formula; space group; method; remark; result
Na4NpO5; No. 87; PBEsol+SOC; other calculations of this phase find no net moment; magnetic moment 0.81 μB per formula unit
Cu3VSe2S2; No. 35; r²SCAN; -; total spin moment 0.00 μB/formula unit
Mg4Ni4GeSb3; No. 215; r2SCAN+rVV10; -; magnetic moment 0.00 μB per formula unit
Pt3Fe; No. 12; GGA-PBEsol; other calculations of this phase find no net moment; net moment per formula unit 3.76 μB